First-principles data

compound; symmetry; case; theory; result
BaS; Pm-3m; -; r2SCAN+rVV10; electron effective mass 0.45 m_e
Ba2ZnSb2; Ibam; (130) slab, Ba termination above Sb and BaSb; r2SCAN+rVV10; surface energy γ 0.57 J/m2